DFT results

Within r2SCAN meta-GGA, GaSrO2Cl (C2/m) is found to have a formation enthalpy of -2.55 eV/atom.